## triclinic C18H8B2N4S4 in P-1
r2SCAN+rVV10 results
C 2p orbital occupancy per atom: 2.7
barycentre of the filled part of the C 2p band referenced to the valence band edge Ev: -4.97 eV
H 1s orbital occupancy per atom: 0.7
barycentre of the filled part of the H 1s band referenced to the valence band edge Ev: -5.56 eV
B 2p orbital occupancy per atom: 2.0
barycentre of the filled part of the B 2p band referenced to the valence band edge Ev: -3.17 eV

## tetragonal ScNb2Ru3 in P4/mmm
r2SCAN results
Sc 3d orbital occupancy per atom: 1.8
Sc 3d-band center vs. EF (occupied states): -2.69 eV
Nb 4d orbital occupancy per atom: 4.0
Nb 4d-band center vs. EF (occupied states): -3.56 eV
Ru 4d orbital occupancy per atom: 7.3
Ru 4d-band center vs. EF (occupied states): -3.24 eV

## ZrRuGa2 in P21/m
r2SCAN results
Zr 4d orbital occupancy per atom: 2.9
Zr 4d-band center vs. EF (occupied states): -2.53 eV
Ru 4d orbital occupancy per atom: 7.4
Ru 4d-band center vs. EF (occupied states): -2.49 eV
Ga 4s orbital occupancy per atom: 1.0
Ga 4s-band center vs. EF (occupied states): -7.28 eV

## tetragonal Na2Cr2As2H in I4/mmm
r2SCAN results
Cr 3d orbital occupancy per atom: 4.9
Cr 3d-band center vs. EF (occupied states): -2.33 eV
As 4s orbital occupancy per atom: 1.7
As 4s-band center vs. EF (occupied states): -10.89 eV
As 4p orbital occupancy per atom: 4.2
As 4p-band center vs. EF (occupied states): -2.69 eV